Calculations on C10H11Cl2NO2 in Pc with r²SCAN+rVV10 yield a stiffness coefficient c46 of 1.0 GPa.

Calculations on CuGa in Pnma with r2SCAN meta-GGA yield a worst-axis resistivity scaling figure of merit ρ0 × λ of 16.4 ×10⁻¹⁶ Ω m².